Simulation summary

Q: What does CHGNet 0.3.0 (machine-learned potential) give for W<sub>2</sub>MoO<sub>9</sub> (space group P4/mmm, #123)?
A: The unit-cell volume is 172.3 Å³, the number of atoms in the cell is 12 and the volume per atom is 14.36 Å³.

Task: estimate the r2SCAN+rVV10 result for beta-Sr2SiO4 (space group P21/c).
Answer: unit-cell volume (Z = 4) 386.4 Å³

Q: What does DFT-PBE give for Li<sub>2</sub>MnCoAs<sub>2</sub> (space group P-4m2, #115) (remark: doubtful)?
A: The unit-cell volume is 91.12 Å³ and the number of atoms in the cell is 6.

Q: What does DFT (r2SCAN) give for rutile-type rhodium(IV) oxide?
A: The unit-cell volume (6 atoms) is 62.40 Å³.

Q: What does r2SCAN+rVV10 give for AuSn<sub>3</sub>Se<sub>2</sub> (space group I4/mmm, #139)?
A: The unit-cell volume is 296.4 Å³ and the number of atoms in the cell is 12.

Q: What does hybrid DFT (HSE06) give for Y<sub>2</sub>ScRh<sub>3</sub> (space group P4/mmm, #123)?
A: The unit-cell volume (6 atoms) is 112.1 Å³ and the volume per atom is 18.69 Å³.

Task: estimate the Stillinger-Weber (force field) result for zinc-blende mercury(II) selenide.
Answer: unit-cell volume 225.2 Å³, number of atoms in the cell 8 and volume per atom 28.15 Å³

Task: estimate the B1WC result for AuGaSe<sub>2</sub> (space group R-3m, #166).
Answer: unit-cell volume (hexagonal axes) 276.2 Å³, number of formula units Z 3 and volume per atom 23.02 Å³

Task: estimate the DFT (r2SCAN) result for SrAl2C2 (space group P-3m1).
Answer: unit-cell volume (5 atoms) 70.63 Å³

Q: What does DFT (r2SCAN) give for Bi5CuMo4O20 (space group C2/c)?
A: The unit-cell volume (120 atoms) is 1805 Å³.

Q: What does DFT-PBEsol give for Ti<sub>3</sub>Cu<sub>2</sub>Al<sub>2</sub> (space group I4mm, #107)?
A: The unit-cell volume is 203.4 Å³ and the number of atoms in the cell is 14.

Q: What does DFT (r2SCAN) give for V<sub>3</sub>Rh<sub>2</sub>Pd<sub>3</sub> (space group Immm, #71)?
A: The unit-cell volume is 227.0 Å³ and the number of formula units Z is 2.

Q: What does r2SCAN+rVV10 give for SnTe<sub>2</sub>Se<sub>6</sub> (space group C2/m, #12)?
A: The unit-cell volume (18 atoms) is 492.5 Å³ and the volume per atom is 27.36 Å³.

Q: What does DFT (r2SCAN) give for NbCd (space group Pmma, #51)?
A: The unit-cell volume is 76.25 Å³ and the number of atoms in the cell is 4.

Q: What does DFT (r2SCAN) give for Pd<sub>12</sub>PtAu<sub>3</sub> (space group P4/mmm, #123)?
A: The unit-cell volume (16 atoms) is 247.0 Å³.

Task: estimate the hybrid DFT (HSE06) result for Ru<sub>3</sub>Rh<sub>2</sub>Pt (space group P3m1, #156).
Answer: unit-cell volume (Z = 1) 81.82 Å³

Q: What does DFT-PBEsol give for La<sub>2</sub>FeGe<sub>4</sub> (space group Amm2, #38)?
A: The unit-cell volume is 297.1 Å³ and the number of formula units Z is 2.

Task: estimate the PET-OMat-S (machine-learned potential) result for AgV<sub>2</sub>Sb<sub>3</sub> (space group P-4m2, #115).
Answer: unit-cell volume (Z = 1) 118.5 Å³

Task: estimate the DFT-PBEsol result for mercury(II) telluride (space group P6<sub>3</sub>/mmc, #194).
Answer: unit-cell volume (4 atoms) 134.2 Å³ and volume per atom 33.55 Å³

Task: estimate the PBE+U result for BaCu<sub>3</sub>Mn<sub>4</sub>O<sub>12</sub> (space group Im-3, #204).
Answer: unit-cell volume 424.4 Å³ and number of atoms in the cell 40

Q: What does BEEF-vdW give for HfMoGe2 (space group R-3m)?
A: The unit-cell volume (hexagonal axes) is 221.7 Å³ and the number of atoms in the cell is 12.

Q: What does r2SCAN-L give for Li<sub>8</sub>Hg (space group I4/mmm, #139)?
A: The unit-cell volume (18 atoms) is 326.0 Å³ and the volume per atom is 18.11 Å³.

Task: estimate the DFT-PBEsol result for B<sub>2</sub>PAs (space group P3m1, #156).
Answer: unit-cell volume (4 atoms) 50.30 Å³

Q: What does PET-OMAD-S+D3(BJ) (machine-learned potential) give for PbSnP<sub>2</sub> (space group R3m, #160)?
A: The unit-cell volume (hexagonal axes, 12 atoms) is 341.4 Å³.

Task: estimate the DFT (r2SCAN) result for CsRb<sub>2</sub>PF<sub>6</sub> (space group R3, #146).
Answer: unit-cell volume (hexagonal axes) 622.0 Å³, number of formula units Z 3 and volume per atom 20.73 Å³

Task: estimate the PET-MAD-S 1.6 (machine-learned potential) result for AgAuCdGeTe₄ (space group I4̄, No. 82).
Answer: unit-cell volume (16 atoms) 512.1 Å³

Q: What does r2SCAN+rVV10 give for TlYGa<sub>2</sub>I<sub>6</sub> (space group R3, #146)?
A: The unit-cell volume (hexagonal axes, Z = 3) is 1233 Å³ and the volume per atom is 41.10 Å³.

Task: estimate the rev-vdW-DF2 result for NbW5 (space group Cmmm).
Answer: unit-cell volume 194.0 Å³, number of formula units Z 2 and volume per atom 16.17 Å³

Task: estimate the r2SCAN+rVV10 result for CdSe (space group Fm-3m).
Answer: unit-cell volume 180.9 Å³, number of atoms in the cell 8 and volume per atom 22.61 Å³

Task: estimate the DFT (r2SCAN) result for V3W2Mo3 (space group Immm).
Answer: unit-cell volume (Z = 2) 236.0 Å³ and volume per atom 14.75 Å³

Task: estimate the DFT (r2SCAN) result for Zr<sub>3</sub>NbFe<sub>8</sub> (space group R3m, #160).
Answer: unit-cell volume (hexagonal axes, Z = 3) 525.2 Å³

Q: What does hybrid DFT (HSE06) give for MnFe<sub>4</sub>Pt<sub>3</sub> (space group Pmm2, #25) (remark: not the ground state; doubtful: the cell isn't fully relaxed)?
A: The unit-cell volume (8 atoms) is 114.7 Å³.